Calculated properties

Formula  Symmetry  Theory  Result
orthorhombic CuPd6V2  Fmmm  DFT (r2SCAN)  shortest V–Pd bond length 2.61 angstrom; shortest Pd–Cu bond length 2.63 angstrom
Ruddlesden-Popper FeSr2O4  -  DFT (r2SCAN)  shortest Fe–O bond length 1.92 angstrom; shortest Sr–O bond length 2.50 angstrom
tetragonal OsCoRbP2  I-4m2  DFT (r2SCAN)  shortest Co–P bond length 2.27 angstrom; shortest Os–P bond length 2.27 angstrom; shortest Rb–P bond length 3.51 angstrom
tetragonal CoYGeH  P4/nmm  DFT (r2SCAN)  shortest Y–H bond length 2.29 angstrom; shortest Co–Ge bond length 2.33 angstrom
tetragonal Pt6Pd23Sb  I4/mmm  DFT (r2SCAN)  Pd–Pd nearest-neighbor distance 2.71 angstrom; shortest Pd–Pt bond length 2.73 angstrom; shortest Pt–Sb bond length 2.76 angstrom
monoclinic ScCo2KCl8  C2/m  r²SCAN+U+rVV10  shortest Co–Cl bond length 2.20 angstrom; shortest Sc–Cl bond length 2.46 angstrom; shortest K–Cl bond length 3.17 angstrom
orthorhombic AlIn2Pt2PdTi3  Amm2  DFT (r2SCAN)  shortest Pd–Al bond length 2.51 angstrom; shortest Pt–Al bond length 2.61 angstrom; shortest Pd–In bond length 2.70 angstrom; shortest Ti–Pt bond length 2.75 angstrom
CaNiTi2O6  C2/c  r²SCAN+U  shortest Ti–O bond length 1.79 angstrom; shortest Ni–O bond length 2.05 angstrom; shortest Ca–O bond length 2.39 angstrom
tetragonal CuPdLa2As2O2  P-4m2  DFT (r2SCAN)  shortest La–O bond length 2.40 angstrom; shortest Cu–As bond length 2.46 angstrom; shortest Pd–As bond length 2.46 angstrom
cubic AlMn3  Fm-3m  DFT (r2SCAN)  shortest Mn–Al bond length 2.67 angstrom; Mn–Mn nearest-neighbor distance 2.67 angstrom
tetragonal Pt5HfAs  P4/mmm  DFT (r2SCAN)  shortest Pt–As bond length 2.57 angstrom; shortest Hf–Pt bond length 2.83 angstrom; Pt–Pt nearest-neighbor distance 2.83 angstrom
orthorhombic CoMg2Sc3  Cmmm  DFT (r2SCAN)  shortest Sc–Co bond length 2.50 angstrom; Mg–Mg nearest-neighbor distance 2.99 angstrom
orthorhombic BiAg5  Cmmm  DFT (r2SCAN)  Ag–Ag nearest-neighbor distance 2.88 angstrom; shortest Ag–Bi bond length 3.00 angstrom
Rh2SnS3  P-3m1  DFT (r2SCAN)  shortest Rh–S bond length 2.34 angstrom; shortest Rh–Sn bond length 2.72 angstrom
tetragonal Rh3FeMg2  P4/mmm  DFT (r2SCAN)  shortest Fe–Rh bond length 2.58 angstrom; shortest Mg–Rh bond length 2.65 angstrom
Y3Mg9Ag2  Immm  DFT (r2SCAN)  shortest Mg–Ag bond length 2.85 angstrom; Mg–Mg nearest-neighbor distance 2.92 angstrom; shortest Y–Ag bond length 3.10 angstrom; shortest Y–Mg bond length 3.30 angstrom
orthorhombic OsKCl2F6  Pmmn  r²SCAN+rVV10  shortest Os–F bond length 1.88 angstrom; Cl–Cl nearest-neighbor distance 2.00 angstrom; shortest K–F bond length 2.53 angstrom
Cs2UI2Br4  I4/mmm  r²SCAN+U  shortest U–Br bond length 2.77 angstrom; shortest U–I bond length 3.06 angstrom; shortest Cs–I bond length 4.04 angstrom
orthorhombic Ho2SrO4  Pnma  DFT (r2SCAN)  shortest Ho–O bond length 2.20 angstrom; shortest Sr–O bond length 2.60 angstrom
AuS2Cl2  P-1  r²SCAN+rVV10  S–S nearest-neighbor distance 1.96 angstrom; shortest Au–Cl bond length 2.30 angstrom
Y2Rh6Si  Fm-3m  DFT (r2SCAN)  shortest Rh–Si bond length 2.27 angstrom; shortest Y–Rh bond length 2.97 angstrom
monoclinic UBa2As3  C2/m  r²SCAN+rVV10  shortest U–As bond length 2.88 angstrom; shortest Ba–As bond length 3.17 angstrom
monoclinic AgPd2Sr4  Cm  DFT (r2SCAN)  shortest Pd–Ag bond length 2.89 angstrom; Pd–Pd nearest-neighbor distance 2.92 angstrom; shortest Sr–Pd bond length 3.06 angstrom; shortest Sr–Ag bond length 3.21 angstrom
SrAcGaS4  P21/m  r²SCAN+rVV10  shortest Ga–S bond length 2.24 angstrom; shortest Ac–S bond length 2.96 angstrom; shortest Sr–S bond length 2.97 angstrom